First-principles data

compound, space group, system, theory, result
TiCuAl₂, No. 123, -, r2SCAN, volume 14.4 Å³ per atom
CsMgPo3, Cmcm, -, r2SCAN+rVV10, density 6.49 g/cm³; energy above competing phases 231 meV/atom; cohesive energy 2.50 eV/atom; states at Fermi level 0.54 per eV per atom
WGeTa, No. 107, -, r2SCAN, elastic Debye temperature 311.7 K
KNi₂Te₂, No. 139, -, r2SCAN, density 5.69 g/cm³; energy above competing phases 25 meV/atom; cohesive energy 3.40 eV/atom; states at Fermi level 0.34 per eV per atom
CsKSe, No. 129, -, HSE06, volume 43.8 Å³ per atom
NiGeS, P213, -, HSE06, computed band gap 0.25 eV
K₈Cu₃O₈, No. 2, -, r2SCAN, volume 16.7 Å³ per atom
ScTa₃N₆, No. 12, -, r2SCAN, computed band gap 0.29 eV
CaMg₂Cu₃As₃, No. 129, -, HSE06, volume 17.7 Å³ per atom
Ba₂BC₂, No. 139, -, PBE, magnetic moment 0.00 μB per atom
RuIrSi₂, No. 4, -, PBEsol, density 11.15 g/cm³; mean distance to the nearest neighbour 2.450 Å; lattice constant a 4.697 Å; lattice constant b 4.700 Å; lattice constant c 4.716 Å; β of the conventional cell 90.16 °
rock-salt ZrC, Fm-3m, +1.5% biaxial strain in the (001) plane, r2SCAN, "density of states within about 0.2 eV of the Fermi level 0.133 states/eV per atom; Drude plasma energy (mean over directions) 3.193 eV; Drude plasma energy (in the basal plane) 3.198 eV; resistivity times mean free path, ρλ (mean over directions) 33.11 10⁻¹⁶ Ω m²; resistivity times mean free path, ρλ (in the basal plane) 32.87 10⁻¹⁶ Ω m²; resistivity times mean free path, ρλ (along c) 33.59 10⁻¹⁶ Ω m²"